crystal & space group & theory & remark & result \\
\hline
InGa2P3 & Imm2 & GFN1-xTB (tight binding) & - & unit cell volume (12 atoms) 280.7 Å³; volume per atom 23.39 Å³ \\
B1 NSc & - & PBE & - & unit cell volume 91.56 Å³; number of formula units Z 4 \\
hafnium titanium antimonide (HfTiSb) & #189 & PET-OMAD-S (machine-learned potential) & - & unit cell volume (Z = 3) 176.7 Å³; volume per atom 19.63 Å³ \\
PbS & P63mc & SevenNet-0 (machine-learned potential) & - & unit cell volume (4 atoms) 134.1 Å³ \\
HfNbCN & P3m1 & PBE & - & unit cell volume 46.03 Å³; number of formula units Z 1 \\
cadmium mercury telluride (Cd$_{4}$HgTe$_{5}$) & #160 & PBEsol & - & unit cell volume (hexagonal axes) 1027 Å³; number of formula units Z 3 \\
titanium iron platinum antimonide (Ti$_{2}$FePtSb$_{2}$) & #122 & r2SCAN & - & unit cell volume 438.9 Å³; number of formula units Z 4; volume per atom 18.29 Å³ \\
iridium silicide (Ir$_{2}$Si) & #225 & r2SCAN & - & unit cell volume (12 atoms) 176.5 Å³; volume per atom 14.71 Å³ \\
V3NbRu2 & P4/mmm & LDA & - & unit cell volume (Z = 1) 80.75 Å³ \\
TeS2 & P-3m1 & PET-OMAD-S+D3(BJ) (machine-learned potential) & doubtful: it relaxed to a cell whose proportions differ from the given one's by over 8% & unit cell volume (3 atoms) 65.80 Å³; volume per atom 21.93 Å³ \\
RuCo3Ge2Si2 & Cm & MACE-MPA-0 (machine-learned potential) & - & unit cell volume 211.6 Å³; number of atoms in the cell 16 \\
ordered TiIn$_{0.8}$Ga$_{0.2}$ & #123 & r2SCAN & - & unit cell volume 182.7 Å³; number of atoms in the cell 10 \\
intermetallic MgCu$_{2}$Ga & #225 & PBE & - & unit cell volume (Z = 4) 229.0 Å³ \\
intermetallic Sc$_{2}$CoPd & #123 & r2SCAN & - & unit cell volume (4 atoms) 66.96 Å³ \\
barium nickel carbide (Ba$_{4}$Ni$_{3}$C$_{18}$) & #164 & r2SCAN+rVV10 & - & unit cell volume 334.5 Å³; number of atoms in the cell 25 \\
erbium bismuth tungsten oxide (ErBiW$_{2}$O$_{9}$) & #62 & BLYP & - & unit cell volume (52 atoms) 754.5 Å³; volume per atom 14.51 Å³ \\